First-principles data

Interstitial potassium (K_i) in triclinic K3AlAs2 (space group P-1, #2) (at the chemical potential limit most favorable to the defect) was studied in r2SCAN+rVV10 with HSE06 band edges, where its formation energy ΔEf with the Fermi level at the center of the bandgap equals 0.35 eV.
Within r2SCAN, orthorhombic SrSnO3 (strontium stannate) (space group Imma, #74) ([001]–[100] shear strain: +4.5%) is found to have a static dielectric constant ε0 of 17. When unstrained SrSnO3 (perovskite, Pnma) is measured, the static permittivity is 18 (ceramic, 293 K, at 1 MHz).
Within r2SCAN+U, LiEuCu2F8 (space group I422) is found to have a volume of 12 Å3/atom.
Within r2SCAN, orthorhombic FeTeS (space group Pmn21, #31) (for T = 300 K) is found to have an intragranular κ_lat along the a axis (grain size 100 nm) of 11 W/m·K, a b-axis lattice thermal conductivity of a single 100 nm grain of 6.4 W/m·K and a grain-interior phonon thermal conductivity parallel to c at 100 nm grain size of 7.8 W/m·K.
Within r2SCAN, Pa3Pd2Si4 (space group C2/m) is found to have an interband part of Im ε(ω) at a photon energy of 0.5 eV of 70, an interband part of Im ε(ω) at a photon energy of 0.75 eV of 39, an interband part of Im ε(ω) at a photon energy of 1 eV of 34, an interband part of Im ε(ω) at a photon energy of 1.25 eV of 28, an interband part of Im ε(ω) at a photon energy of 1.5 eV of 25 and an interband part of Im ε(ω) at a photon energy of 2 eV of 22.
Within r2SCAN+rVV10, monoclinic La6Bi3Sb2Se (space group C2/m, #12) is found to have a plasma energy ħω_p of 2.57 eV, a root mean square (RMS) electron velocity on the Fermi surface of 6.14 ×10⁵ m/s, a ρλ of 46.8 ×10⁻¹⁶ Ω m², a minimum unscreened plasma frequency of 2.27 eV, a maximum Drude plasma frequency of 2.79 eV and a best-axis ρλ of 40.7 ×10⁻¹⁶ Ω m².
Within r2SCAN with HSE06 band edges, the zinc vacancy (V_Zn) in tetragonal Zn5TeSe4 (space group I-4m2, #119) (Wyckoff position 4e at (0, 0, 0.19)) (remark: further charges may be stable) is found to have a ZPL position for electron capture by a center of charge -1 of 0.88 eV, an E_rel (e⁻ capture at q = -1) of 0.24 eV, a mean energy of the phonons coupled to electron capture by a center of charge -1 of 21 meV, a lower limit on the Huang–Rhys factor for electron capture by a center of charge -1 of 11.3, a classical electron capture barrier ΔEb (initial charge -1) of 0.42 eV and a photoluminescence peak energy for radiative recombination of a conduction-band electron with the defect in charge state -1 of 0.64 eV.
Within r2SCAN, tetragonal TbBi2O4I (space group P4/mmm, #123) (remark: 4f levels left out) is found to have an E_hull of 0.0 meV per atom, a ρ_calc of 8.58 g/cm³ and an energy of formation including the spin-orbit interaction of -2.006 eV per atom.
Within MEAM (force field), monoclinic AlNi (space group C2/m, #12) (+3% (001) biaxial strain, out-of-plane dimension fixed) (remark: doubtful: it relaxed to a cell whose proportions differ from the given one's by over 8%) is found to have an E_strain of 21.83 meV per atom and a mean biaxial stress (tension positive) of 8.283 GPa.
Within r2SCAN+rVV10, monoclinic TlPbFCl2 (space group P21/m, #11) (remark: without LO-TO splitting) is found to have a highest Γ-point phonon frequency of 380 1/cm.
Cu3AgIn (space group C2/m) was studied in r2SCAN, where its interband part of Im ε(ω) at a photon energy of 0.5 eV equals 121, its interband part of Im ε(ω) at a photon energy of 0.75 eV equals 79, its interband part of Im ε(ω) at a photon energy of 1 eV equals 45, its interband part of Im ε(ω) at a photon energy of 1.25 eV equals 36, its interband part of Im ε(ω) at a photon energy of 1.5 eV equals 23 and its interband part of Im ε(ω) at a photon energy of 2 eV equals 12.
BaFeP2O7 (space group P21/c) was studied in HSE06, where its largest sphere-integrated Fe moment magnitude equals 3.42 Bohr magnetons.
Within r2SCAN, FeNi2Au (space group Pmmm) is found to have a saturation magnetization of 1.04 T and a spin polarisation at the Fermi level of -42 %.
Within MS0, Ca2AgAuO4 (space group C2/m) is found to have a CBM effective mass of 1.05 mₑ.
hexagonal Ba2PdAl3 (space group P63/mmc, #194) was studied in r2SCAN, where its interband part of Im ε(ω) at a photon energy of 0.5 eV equals 33, its interband part of Im ε(ω) at a photon energy of 0.75 eV equals 27, its interband part of Im ε(ω) at a photon energy of 1 eV equals 24, its interband part of Im ε(ω) at a photon energy of 1.25 eV equals 23, its interband part of Im ε(ω) at a photon energy of 1.5 eV equals 17 and its interband part of Im ε(ω) at a photon energy of 2 eV equals 15.
Within r2SCAN, CrIr on amorphous Al2O3 (remark: a learned potential made the glass; this method failed a lab check: effective work function on HfO₂) is found to have a Φm,eff of 4.489 eV.
Within r2SCAN, Cu5Si3 (space group C2/m) is found to have a volume of 13 Å3/atom.
monoclinic YAsO4 (yttrium arsenate) (space group P21/c, #14) was studied in r2SCAN, where its CB effective mass me* at 10° from the a* direction equals 0.48 mₑ, its me*[010] equals 0.51 mₑ and its me* at 10° from c equals 0.54 mₑ.
Within r2SCAN, orthorhombic Sc2ZrGa3 (space group Cmmm, #65) is found to have a reflectance at a wavelength of 450 nm of 53 %, a reflectance at a wavelength of 550 nm of 58 %, a reflectance at a wavelength of 633 nm of 59 % and a reflectance at a wavelength of 650 nm of 59 %.
Within r2SCAN, full-Heusler Co2FeAl is found to have a bulk modulus B of 205 GPa.
monoclinic NaFeMo2O8 (sodium iron double molybdate) (space group C2/c, #15) was studied in r2SCAN+U, where its shear elastic modulus equals 21.2 GPa, its Young's modulus E equals 53.8 GPa, its Poisson's ratio equals 0.27, its ρ_calc equals 3.73 g/cm³, its K equals 33.5 GPa and its universal anisotropic index equals 1.1.
orthorhombic Zr2SeS3 (space group Pmn21, #31) (for T = 300 K) was studied in r2SCAN+rVV10, where its intragranular κ_lat along the a axis (grain size 100 nm) equals 6.3 W/m·K, its b-axis lattice thermal conductivity of a single 100 nm grain equals 5.1 W/m·K and its grain-interior phonon thermal conductivity parallel to c at 100 nm grain size equals 1.1 W/m·K.
Within AM05, rhombohedral LaNi2Ga (space group R-3m, #166) is found to have a density of states N(E) averaged over approximately EF ± 0.2 eV of 0.755 states/eV per atom and a mean carrier speed at the Fermi energy of 3.783 10⁵ m/s.
Within r2SCAN+rVV10, Cs4HF3 (space group Pm-3m) is found to have a phonon free energy Fph(50 K) of 29 meV per atom, a phonon free energy Fph(100 K) of 21 meV per atom, a phonon free energy Fph(200 K) of -7 meV per atom, a phonon free energy Fph(298 K) of -47 meV per atom, a phonon free energy Fph(600 K) of -209 meV per atom and a phonon free energy Fph(1000 K) of -483 meV per atom.
Within PBEsol, arsenic-site silicon (Si_As) (site 3 of 8) in rhombohedral In5Al3As8 (space group R3m, #160) (1 out of 24) (remark: doubtful: it relaxed to a cell whose proportions differ from the given one's by over 8%) is found to have a substitution energy of 1.7 eV.
tetragonal Co5Al4Ge (space group P4/mmm, #123) was studied in r2SCAN, where its logarithmic volume derivative of the magnetic moment equals 2.28 and its K equals 182 GPa.
Within r2SCAN, tetragonal HfCo4Al8 (space group I4/mmm, #139) is found to have a Co NQCC (absolute value) of 26.3 MHz and a max. NQR freq. (Co) of 5.15 MHz.
glassy Si–B–Zr–O–N (19.1 at.% Si, 9.3 at.% B, 9 at.% Zr, 47.6 at.% O and 15 at.% N) was studied in r2SCAN+rVV10 (remark: a learned potential made the glass), where its harmonic phonon specific heat at 100 K equals 0.214 J/g·K, its harmonic phonon specific heat at 150 K equals 0.342 J/g·K, its harmonic phonon specific heat at 200 K equals 0.451 J/g·K, its harmonic phonon specific heat at 250 K equals 0.543 J/g·K, its harmonic phonon specific heat at 300 K equals 0.619 J/g·K and its harmonic phonon specific heat at 400 K equals 0.733 J/g·K.
rhombohedral PtI2 (platinum(II) iodide) (space group R-3, #148) was studied in r2SCAN, where its bulk modulus B equals 9 GPa.
Within r2SCAN, orthorhombic Ag2BiAlS4 (space group Pmn21, #31) is found to have a bulk modulus B of 47 GPa.
orthorhombic NaCa4(BO3)3 (space group Ama2, #40) was studied in r2SCAN, where its bandgap pressure coefficient αP equals 65.4 meV/GPa, its calculated band-gap deformation potential dE_g/d ln V equals -6.29 eV, its calculated derivative of the smallest direct gap with respect to ln V equals -6.28 eV and its K equals 96.2 GPa.
Within r2SCAN+U, CaLaFeO4 (space group C2221) (remark: has imaginary modes) is found to have a frequency of the most unstable phonon mode of -103 1/cm and a maximum phonon frequency of 750 1/cm.